| crystal | symmetry | system | method | remark | result | experiment |
|---|---|---|---|---|---|---|
| PuYRa₂O₆ | Fm3̄m | - | DFT-HSE06 | - | calculated direct band gap 3.09 eV | - |
| Ni2MnO4 | P-1 | - | r2SCAN+U | - | calculated direct band gap 1.07 eV | - |
| BaAl2O4 | P6322 | - | DFT-HSE06 | - | calculated direct band gap 5.77 eV; calculated E_gap with SO coupling 5.61 eV | BaAl2O4 (P63): band gap 5.8 eV (approximate) |
| BaCuTeF | P4/nmm | - | HSE06+D3 | - | calculated direct band gap 1.88 eV | band gap 2.3 eV (298 K, bulk sample) |
| AgKCsF₆ | C2 | - | DFT-r2SCAN | - | calculated direct band gap 0.70 eV | - |
| ordered Mg₀.₅Cd₀.₅SnP₂ | I4̄ | - | HSE06+D3 | - | calculated direct band gap 1.92 eV; ρ 4.27 g/cc; signed distance to the hull of all other phases (positive above) 10 meV atom⁻¹ | - |
| LaScB₂O₆ | R3̄ | - | DFT-HSE06 | - | calculated direct band gap 6.66 eV; calculated E_gap with SO coupling 6.65 eV | - |
| RbPt2S3 | R-3m | - | HSEsol | - | calculated direct band gap 2.21 eV; calculated E_gap with SO coupling 2.11 eV; ρ 6.65 g/cc; signed distance to the hull of all other phases (positive above) -61 meV atom⁻¹ | - |
| N₂H₇ScF₄ | C2 | - | DFT-HSE06 | - | calculated direct band gap 7.68 eV; calculated E_gap with SO coupling 7.68 eV | - |
| Zn2Ni11O13 | Immm | - | DFT-HSE06 | - | calculated direct band gap 4.18 eV | - |
| Cs3AsTe3 | P213 | - | DFT-HSE06 | - | calculated direct band gap 2.24 eV | - |
| SnHgCu₂TeS₃ | Cm | - | DFT-HSE06 | - | calculated direct band gap 0.54 eV | - |
| Ag₃YbCl₆ | P1̄ | - | r2SCAN+rVV10 | - | calculated direct band gap 0.19 eV; calculated E_gap with SO coupling 0.14 eV | - |
| TlK₅F₆ | C2/m | - | DFT-HSE06 | - | calculated direct band gap 6.12 eV; calculated E_gap with SO coupling 5.73 eV; calculated direct band gap with SOC 5.77 eV | - |
| Pd₂S₃ | Cmcm | - | DFT-HSE06 | - | calculated direct band gap 1.11 eV; calculated E_gap with SO coupling 1.08 eV | - |
| distrontium germanide | Fm3̄m | - | DFT-HSE06 | - | calculated direct band gap 0.76 eV | - |
| CdNa₂F₄ | Pbam | - | DFT-HSE06 | - | calculated direct band gap 6.21 eV; calculated E_gap with SO coupling 6.11 eV | - |
| lanthanum oxytelluride | I4/mmm | - | DFT-HSE06 | - | calculated direct band gap 3.06 eV; ρ 6.52 g/cc; signed distance to the hull of all other phases (positive above) -206 meV atom⁻¹ | - |
| CrPbF₄ | I4/mcm | - | DFT-HSE06 | - | calculated direct band gap 3.69 eV; calculated E_gap with SO coupling 3.11 eV | - |
| Fr₂PoCl₆ | Fm3̄m | - | DFT-HSE06 | - | calculated direct band gap 4.30 eV; calculated E_gap with SO coupling 2.97 eV; calculated direct band gap with SOC 3.29 eV | - |
| Rb3La3CeS8 | R-3m | - | DFT-HSE06 | - | calculated direct band gap 2.67 eV; calculated E_gap with SO coupling 2.53 eV | - |
| FeMgLu₂O₆ | P1̄ | - | DFT-HSE06 | - | calculated direct band gap 2.25 eV | - |
| CoFeO3 | R-3 | - | DFT-HSE06 | - | calculated direct band gap 3.42 eV | - |
| aluminium sulfide | Cc | - | DFT-HSE06 | - | calculated direct band gap 3.62 eV; calculated E_gap with SO coupling 3.62 eV | Al2S3 (P61): band gap 4.1 eV; Al2S3 (wurtzite): band gap 4.1 eV (298 K) |
| Ge2VO6 | P21/c | - | DFT-HSE06 | - | calculated direct band gap 2.66 eV | - |
| C13H10BrN5O8 | P1 | - | DFT-HSE06 | - | calculated direct band gap 2.81 eV; calculated E_gap with SO coupling 2.81 eV | - |
| thallium(I) hexafluorophosphate | R3̄ | - | DFT-HSE06 | - | calculated direct band gap 7.35 eV; calculated E_gap with SO coupling 6.98 eV | - |
| TmCaNaBr₆ | P3̄1c | - | r2SCAN+rVV10 | 4f levels left out | calculated direct band gap 4.83 eV | - |
| Cs3AuS | Pnma | - | r2SCAN+rVV10 | - | calculated direct band gap 1.76 eV; calculated E_gap with SO coupling 1.70 eV | - |
| BaNiIrO6 | P312 | - | DFT-HSE06 | - | calculated direct band gap 1.79 eV | - |
| YTm₂Tl₃S₆ | C2/m | - | DFT-HSE06 | 4f levels left out | calculated direct band gap 2.52 eV; calculated E_gap with SO coupling 1.80 eV; calculated direct band gap with SOC 2.30 eV | - |
| rock salt strontium sulphide | Fm3̄m | on the r2SCAN+rVV10 structure | CAM-B3LYP | - | calculated direct band gap 6.92 eV | smallest direct gap 4.83 eV (NaCl structure, 2 K, at X) |